formula & space group & functional & constant-volume heat capacity at 298 K (PBEsol, harmonic approximation) [J/(mol K)] \\
\hline
LaAuSi & P-6m2 & PBEsol, harmonic, at constant volume & 71.1 \\
TiSiSe & P4/nmm, #129 & PBEsol, harmonic, at constant volume & 66.0 \\
calcium perchlorate (Ca(ClO4)2) & I-4, #82 & PBEsol, harmonic, at constant volume & 179 \\